Simulation summary

r²SCAN with HSE06 band edges predicts that a Zr$_{5}$Si$_{3}$ contact on Si(110), with Be segregation (remark: this method failed its lab check) has an n-type Schottky barrier of 0.67 eV and a p-type Schottky barrier of 0.45 eV.
r²SCAN+rVV10 with HSE06 band edges gives rhombohedral PtCoO$_{2}$(0001) on cubic Si(111) (remark: this method failed a lab check: a barrier's change between two metals on one substrate) an n-type Schottky barrier of 0.528 eV and a p-type Schottky barrier of 0.588 eV.
r²SCAN+rVV10 with HSE06 band edges predicts that cubic Ac(111) on rhombohedral AlF$_{3}$(01$\bar{1}$2), coincidence cell 3 (remark: this method failed a lab check: a barrier's change between two metals on one substrate) has an n-type Schottky barrier of 2.90 eV and a p-type Schottky barrier of 7.85 eV.
r²SCAN+rVV10 with HSE06 band edges predicts that Zr(0001) on ThO2(111) (fluorite structure) has an n-type Schottky barrier of 1.49 eV.
r²SCAN+rVV10 with HSE06 band edges gives rhombohedral Sb(0001) on hexagonal GaN(11$\bar{2}$0) (remark: this method failed a lab check: a barrier's change between two metals on one substrate) an n-type Schottky barrier of 1.57 eV and a p-type Schottky barrier of 1.63 eV.
r²SCAN+rVV10 with HSE06 band edges gives the interface between Cu(001) and orthorhombic perovskite-structured YAlO$_{3}$(100) an n-type Schottky barrier of 3.20 eV.
r²SCAN+rVV10 with HSE06 band edges predicts that trigonal Co$_{2}$AlSi$_{2}$(0001) on cubic Si(111) (remark: this method failed a lab check: a barrier's change between two metals on one substrate) has an n-type Schottky barrier of 0.29 eV and a p-type Schottky barrier of 0.83 eV.
r²SCAN+rVV10 with HSE06 band edges gives hexagonal PtSn(10$\bar{1}$0) on hexagonal CaAgP(10$\bar{1}$0) (remark: this method failed a lab check: a barrier's change between two metals on one substrate) an n-type Schottky barrier of 0.31 eV and a p-type Schottky barrier of -0.17 eV.
r²SCAN+rVV10 with HSE06 band edges gives the interface between Be(0001) and Ga$_{2}$O$_{3}$(010) (β-gallia type) an n-type Schottky barrier of 0.29 eV.
r²SCAN+rVV10 with HSE06 band edges predicts that cubic TiN(100) on cubic SrTiO$_{3}$(100) (remark: this method failed a lab check: a barrier's change between two metals on one substrate) has an n-type Schottky barrier of 0.118 eV and a p-type Schottky barrier of 3.22 eV.
r²SCAN with HSE06 band edges predicts that an YAs contact on AlGaN$_{2}$(000$\bar{1}$) (remark: this method failed its lab check) has an n-type Schottky barrier of 1.76 eV and a p-type Schottky barrier of 2.42 eV.
r²SCAN with HSE06 band edges predicts that an YC$_{2}$ contact on α-Ga$_{2}$O$_{3}$(0001) (remark: this method failed its lab check) has an n-type Schottky barrier of -0.50 eV and a p-type Schottky barrier of 5.12 eV.